| Formula | Symmetry | Method | Remark | Result |
|---|---|---|---|---|
| ScTiSe3 | C2/m | r²SCAN | - | net magnetic moment 0.00 μB/formula unit |
| barium uranium hafnium oxide Ba2UHfO6 | C2/m | r²SCAN+U | the magnetic order is undecided | magnetic moment per formula unit 0.00 μB |
| strontium calcium silver oxide Sr23Ca8AgO32 | P4/mmm | r²SCAN0 | the magnetic order is undecided | magnetic moment per formula unit 1.00 μB |
| vanadium oxide VO2 | P21/c | r²SCAN+D3(BJ)-ATM | - | magnetic moment per formula unit 1.00 μB |
| nickel telluride Ni2Te | R3m | r²SCAN | - | total spin moment per formula unit 0.00 μB |
| CuHgSeCl | Pmc21 | r²SCAN+D4 | - | net magnetic moment 0.00 μB/formula unit |
| Cr4AgHgSe8 | F-43m | PBEsol+SOC | another spin order may be lower | total magnetic moment 11.12 μB/formula unit |
| molybdenum manganese cobalt phosphide MoMnCo2P2 | Pmn21 | r²SCAN | another spin order may be lower | net moment 4.66 μB/formula unit |
| CuIn2GeO6 | P-6m2 | GGA-PBE | - | net magnetic moment 0.00 μB per formula unit |
| lanthanum manganese copper carbide LaMnCuC | P4/nmm | r²SCAN | - | total magnetic moment 0.00 μB/formula unit |
| zirconium tantalum carbide Zr6Ta2C7 | Fm-3m | r²SCAN | - | magnetic moment 0.00 μB/formula unit |
| indium gallium oxide InGa3O6 | Cm | r²SCAN | - | total magnetic moment 0.00 μB per formula unit |
| B2 MnPd | - | BLYP | not the ground state | net moment per formula unit 4.37 μB |
| cesium chromium tin chloride CsCrSnCl6 | F-43m | r²SCAN+U | - | total magnetic moment per formula unit 0.00 μB |
| CeTa3O9 | Pmmm | r²SCAN | - | net magnetic moment 0.00 μB per formula unit |
| intermetallic Nb2Cu3Al | P63/mmc | r²SCAN | - | magnetic moment 1.7 μB per formula unit |
| Heusler LuPd2Pb | Fm-3m | r²SCAN | - | net moment 0.00 μB/formula unit |
| Tl2SiCl6 | P63mc | r²SCAN+rVV10 | - | net moment 0.00 μB/formula unit |
| Fe3NiB2 | Fmm2 | GGA-PBEsol | - | total magnetic moment 5.29 μB/formula unit |
| intermetallic Y6Co4AgAu | I4/mmm | GGA-PBEsol | another spin order may be lower | total magnetic moment per formula unit 1.51 μB |
| intermetallic Mn2RuPd6 | Fmmm | r²SCAN | doubtful; another spin order may be lower | magnetic moment 6.34 μB per formula unit |
| neptunium sulfide NpS2 | P4/nmm | WC | another spin order may be lower | net magnetic moment 3.57 μB per formula unit |
| cesium lanthanum plutonium oxide Cs3La3PuO8 | R-3m | r²SCAN | - | magnetic moment per formula unit 4.00 μB |
| FeTi(BO3)2 | P2/c | r²SCAN+U | - | magnetic moment per formula unit 0.00 μB |
| intermetallic Fe3Co2Ni5 | P3m1 | mBEEF | another spin order may be lower | total spin moment 14.94 μB per formula unit |
| niobium chromium nitride Nb2CrN3 | P-6m2 | rSCAN | another spin order may be lower | total magnetic moment per formula unit 2.90 μB |
| zinc titanium oxide Zn2Ti3O8 | R32 | r²SCANh | - | net moment per formula unit 0.00 μB |
| MnPdAs2O7 | C2/c | r²SCAN | - | total spin moment 0.00 μB/formula unit |
| FeCoSi | Pnma | GGA-PBE | - | net magnetisation 2.4 μB per formula unit |
| orthorhombic GdCoO3 | - | r²SCAN+U | - | total spin moment 3.5 μB/formula unit |
| titanium vanadium oxide Ti2VO5 | Cmcm | r²SCAN | - | total magnetic moment per formula unit 3.00 μB |
| intermetallic MnRh6Al5 | Cmmm | HSE | - | magnetic moment per formula unit 4.82 μB |